Computed values

At the GGA-PBEsol level, MgMnSr2O2Se2 (Cm) shows a unit cell volume (16 atoms) of 332.4 Å³.
At the MACE-MPA-0+D3(BJ) (machine-learned potential) level, Sn2S3Se (Cm) shows a unit cell volume of 275.9 Å³ and a number of formula units Z of 2.
According to r²SCAN, InHf4MgC2 (P-6m2) has a unit cell volume (Z = 1) of 142.7 Å³.
According to r²SCAN, Lu2Ni2In (P4/mbm) has a unit cell volume of 185.6 Å³ and a number of formula units Z of 2.
At the MACE-MPA-0 (machine-learned potential) level, CuAl2-type FeGe2 (remark: not the ground state) shows a unit cell volume of 175.7 Å³ and a number of formula units Z of 4.
According to revPBE+D3(BJ), InBNP (P3m1) has a unit cell volume (4 atoms) of 54.07 Å³.
According to LDA, In2AuAsS2 (I-4m2) has a unit cell volume of 293.0 Å³ and a number of formula units Z of 2.
At the WC level, Sn4CO (P2/m) shows a unit cell volume (6 atoms) of 117.7 Å³ and a volume per atom of 19.62 Å³.